First-principles data

formula  symmetry  theory  cell volume per atom [A^3/atom]
Mn3CoB4  Pm  r2SCAN  8.2
HfVO4  P4/nmm, No. 129  r2SCAN  9.8
Cs2RbKV2O7  C2/m, No. 12  r2SCAN  19.9
LiFeSi  P21/m, No. 11  r2SCAN  13.6